Compound; Symmetry; Method; Remark; Energy of H2O's fragments side by side in r2SCAN [eV]
Ni5 Rh4(301) surface; I4/mmm; r²SCAN; on (301), O next to Ni, H to Ni and Rh; -0.90
Pd1 W3(001) surface; P4/nmm; r²SCAN; on (001), O next to Pd, H to Pd and W; -0.38